Calculated properties

r2SCAN meta-GGA gives NiPS (space group P213) a heat capacity at 50 K and constant volume of 6.6 J/(mol K), a heat capacity at 100 K and constant volume of 28.5 J/(mol K), a heat capacity at 200 K and constant volume of 55.5 J/(mol K), a heat capacity at 298 K and constant volume of 64.8 J/(mol K), a heat capacity at 600 K and constant volume of 72.0 J/(mol K) and a heat capacity at 1000 K and constant volume of 73.8 J/(mol K). PBEsol+DMFT gives the (100) surface of YFeSi (space group P4/nmm) (12.0 Å film) an electronic specific heat coefficient of 24.066 mJ/(mol K²). r2SCAN meta-GGA predicts that IrV₁₂Ge₃ (space group Pmmm) has a distance to the convex hull of 4 meV/atom, an E_coh per atom of 5.10 eV atom⁻¹, a density of states at the Fermi level of 1.06 per eV per atom, an unrenormalised electronic heat capacity coefficient of 40.0 mJ/(mol K²), a crystal density of 7.97 g/cm3 and a ΔE_f with SOC of -0.428 eV atom⁻¹. PBEsol+DMFT predicts that Cr₃N₂ (space group R3̄m) ([11̄00] axis strained by -2.4%, remaining dimensions unchanged) has an electronic specific heat coefficient of 12.245 mJ/(mol K²). r2SCAN+rVV10 gives amorphous La56Sr19Zr17Ti8 oxide (remark: a learned potential made the glass) a S_vib(300 K) of 2.99 k_B per atom and a ZPE of 53.3 meV/atom. r2SCAN meta-GGA predicts that WScC₂ (space group P6₃/mmc) has a distance to the convex hull of 19 meV/atom, an E_coh per atom of 7.26 eV atom⁻¹, a density of states at the Fermi level of 0.74 per eV per atom, an unrenormalised electronic heat capacity coefficient of 6.96 mJ/(mol K²), a crystal density of 9.48 g/cm3 and a ΔE_f with SOC of -0.442 eV atom⁻¹. PBEsol+DMFT gives InCoTiHf (space group P4mm) (uniaxially strained by +1% along [110]) an electronic specific heat coefficient of 13.484 mJ/(mol K²). r2SCAN meta-GGA predicts that GaZnCuNi (space group F4̄3m) has a distance to the convex hull of 55 meV/atom, an E_coh per atom of 3.43 eV atom⁻¹, a density of states at the Fermi level of 0.32 per eV per atom, an unrenormalised electronic heat capacity coefficient of 3.04 mJ/(mol K²) and a crystal density of 8.76 g/cm3. PBEsol+DMFT gives Al₄Co₅Ge (space group P4/mmm) an electronic specific heat coefficient of 25.15 mJ/(mol K²). r2SCAN+rVV10 gives glassy Hf₀.₈Al₀.₂O₁.₉ (remark: a learned potential made the glass) a S_vib(300 K) of 2.29 k_B per atom and a ZPE of 71.5 meV/atom. r2SCAN meta-GGA gives Cu₆Ge (space group R3̄m) a distance to the convex hull of 35 meV/atom, an E_coh per atom of 3.86 eV atom⁻¹, a density of states at the Fermi level of 0.27 per eV per atom, an unrenormalised electronic heat capacity coefficient of 4.48 mJ/(mol K²) and a crystal density of 8.97 g/cm3. r2SCAN meta-GGA predicts that PdRuSc₄ (space group P4/mmm) has a distance to the convex hull of 72 meV/atom, an E_coh per atom of 4.93 eV atom⁻¹, a density of states at the Fermi level of 0.80 per eV per atom, an unrenormalised electronic heat capacity coefficient of 11.28 mJ/(mol K²) and a crystal density of 5.43 g/cm3. PBEsol+DMFT predicts that AlRuY (space group P6̄2m) has an electronic specific heat coefficient of 4.293 mJ/(mol K²). r2SCAN meta-GGA predicts that Al₅Pd₄Sr₂ (space group Pnma) has a distance to the convex hull of 0.0 meV/atom, an E_coh per atom of 4.22 eV atom⁻¹, a density of states at the Fermi level of 0.33 per eV per atom, an unrenormalised electronic heat capacity coefficient of 8.7 mJ/(mol K²) and a crystal density of 5.63 g/cm3. r2SCAN meta-GGA predicts that Sc2Ta4In3C3 (space group C2/c) has a distance to the convex hull of 24 meV/atom, an E_coh per atom of 6.45 eV atom⁻¹, a density of states at the Fermi level of 0.39 per eV per atom, an unrenormalised electronic heat capacity coefficient of 11.2 mJ/(mol K²), a crystal density of 10.15 g/cm3 and a ΔE_f with SOC of -0.624 eV atom⁻¹. PBEsol+DMFT gives ZnPt₂TiLa(100) (space group I4̄m2) (6.0 Å slab) an electronic specific heat coefficient of 15.085 mJ/(mol K²).